Calculated properties

Ti3V2Ga3 [P63/mcm] was studied in r2SCAN meta-GGA, where its convex hull distance ΔE_hull equals 0.0 meV atom⁻¹, its cohesive energy per atom equals 4.44 eV/atom, its density of states at the Fermi level equals 0.36 per eV per atom, its bare electronic specific heat coefficient γ equals 6.80 mJ/(mol K²) and its ρ equals 6.10 g cm⁻³.

Within r2SCAN+rVV10, a-Al2O3-HfO2-SiO2 (molar ratio 51.5:28.8:19.7) (remark: a learned potential made the glass) is found to have a phonon contribution to the entropy at room temperature of 1.78 k_B per atom and a ZPVE of 88.2 meV atom⁻¹.

Within r2SCAN meta-GGA, La5Rh2Pt2 [Cmce] is found to have a convex hull distance ΔE_hull of 32 meV atom⁻¹, a cohesive energy per atom of 5.58 eV/atom, a density of states at the Fermi level of 0.51 per eV per atom, a bare electronic specific heat coefficient γ of 10.89 mJ/(mol K²), a ρ of 9.20 g cm⁻³ and a formation energy E_f calculated with spin–orbit coupling (SOC) of -0.906 eV/atom.

Within r2SCAN meta-GGA, TaNiGa [F-43m] is found to have a constant-volume heat capacity (Cv, 50 K) of 14.4 J/(mol K), a constant-volume heat capacity (Cv, 100 K) of 40.8 J/(mol K), a constant-volume heat capacity (Cv, 200 K) of 62.7 J/(mol K), a constant-volume heat capacity (Cv, 298 K) of 69.0 J/(mol K), a constant-volume heat capacity (Cv, 600 K) of 73.2 J/(mol K) and a constant-volume heat capacity (Cv, 1000 K) of 74.4 J/(mol K).

ordered La2BiSb0.5As0.5 [P2/m] was studied in r2SCAN+rVV10, where its convex hull distance ΔE_hull equals 23 meV atom⁻¹, its cohesive energy per atom equals 4.95 eV/atom, its density of states at the Fermi level equals 0.07 per eV per atom, its bare electronic specific heat coefficient γ equals 0.68 mJ/(mol K²), its ρ equals 7.11 g cm⁻³ and its formation energy E_f calculated with spin–orbit coupling (SOC) equals -1.469 eV/atom.

Within r2SCAN meta-GGA, RbMnOSe [Pmmn] is found to have a convex hull distance ΔE_hull of 176 meV atom⁻¹, a cohesive energy per atom of 3.75 eV/atom, a density of states at the Fermi level of 0.12 per eV per atom, a bare electronic specific heat coefficient γ of 1.08 mJ/(mol K²) and a ρ of 4.35 g cm⁻³.

Within r2SCAN meta-GGA, Mg8Cu2Ag [C2/m] is found to have a convex hull distance ΔE_hull of 64 meV atom⁻¹, a cohesive energy per atom of 2.25 eV/atom, a density of states at the Fermi level of 0.29 per eV per atom, a bare electronic specific heat coefficient γ of 7.5 mJ/(mol K²) and a ρ of 3.45 g cm⁻³.

Within r2SCAN, harmonic, Li5Sr3Ag2 [P4/mbm] is found to have a r2SCAN ratio of the top to the bottom of the first phonon gap (1 if gapless) of 1.63, a zero-point energy (r2SCAN) of 29.4 meV atom⁻¹ and a harmonic vibrational entropy at 298 K from r2SCAN of 385 J/(mol K).

Within r2SCAN meta-GGA, Ni3Pd2Ga8 [Cmmm] is found to have a convex hull distance ΔE_hull of 63 meV atom⁻¹, a cohesive energy per atom of 3.84 eV/atom, a density of states at the Fermi level of 0.35 per eV per atom, a bare electronic specific heat coefficient γ of 10.8 mJ/(mol K²) and a ρ of 8.07 g cm⁻³.

Within r2SCAN meta-GGA, Sc6Zn2Ga [Immm] is found to have a convex hull distance ΔE_hull of 65 meV atom⁻¹, a cohesive energy per atom of 3.64 eV/atom, a density of states at the Fermi level of 0.83 per eV per atom, a bare electronic specific heat coefficient γ of 17.73 mJ/(mol K²) and a ρ of 4.11 g cm⁻³.

Ta2C [Pnma] was studied in r2SCAN meta-GGA, where its convex hull distance ΔE_hull equals 10 meV atom⁻¹, its cohesive energy per atom equals 8.53 eV/atom, its density of states at the Fermi level equals 0.18 per eV per atom, its bare electronic specific heat coefficient γ equals 1.26 mJ/(mol K²), its ρ equals 15.02 g cm⁻³ and its formation energy E_f calculated with spin–orbit coupling (SOC) equals -0.700 eV/atom. When Ta2C (P-3m1) is measured, the formation enthalpy is -47.2 kcal/mol (298 K). When Ta2C (hexagonal) is measured, the cohesive energy is 8.58 eV per atom (atomization energy from thermochemical data at 298 K). When Ta2C (phase not stated) is measured, the density is 15.1 g/cm³ (298 K, specific gravity relative to water).

Within r2SCAN meta-GGA, AgZn4Ga [C2/m] is found to have a convex hull distance ΔE_hull of 72 meV atom⁻¹, a cohesive energy per atom of 1.89 eV/atom, a density of states at the Fermi level of 0.26 per eV per atom, a bare electronic specific heat coefficient γ of 3.72 mJ/(mol K²) and a ρ of 7.79 g cm⁻³.

Within r2SCAN meta-GGA, Sc4Au5Zn [P4/mmm] is found to have a convex hull distance ΔE_hull of 53 meV atom⁻¹, a cohesive energy per atom of 4.22 eV/atom, a density of states at the Fermi level of 0.48 per eV per atom, a bare electronic specific heat coefficient γ of 11.2 mJ/(mol K²), a ρ of 10.96 g cm⁻³ and a formation energy E_f calculated with spin–orbit coupling (SOC) of -0.779 eV/atom.

Within r2SCAN+rVV10, a-Al2O3-B2O3-Y2O3 (22 mol% B2O3 and 22 mol% Y2O3, balance Al2O3) (remark: a learned potential made the glass) is found to have a phonon contribution to the entropy at room temperature of 1.77 k_B per atom and a ZPVE of 92.9 meV atom⁻¹.

Within r2SCAN meta-GGA, Y6ZnS5 [C2/m] is found to have a convex hull distance ΔE_hull of 0.0 meV atom⁻¹, a cohesive energy per atom of 5.38 eV/atom, a density of states at the Fermi level of 0.32 per eV per atom, a bare electronic specific heat coefficient γ of 9.1 mJ/(mol K²) and a ρ of 4.81 g cm⁻³.

Within r2SCAN meta-GGA, Ca2Au4ZnGe3 [P-4m2] is found to have a convex hull distance ΔE_hull of 45 meV atom⁻¹, a cohesive energy per atom of 3.59 eV/atom, a density of states at the Fermi level of 0.39 per eV per atom, a bare electronic specific heat coefficient γ of 9.1 mJ/(mol K²), a ρ of 9.45 g cm⁻³ and a formation energy E_f calculated with spin–orbit coupling (SOC) of -0.512 eV/atom.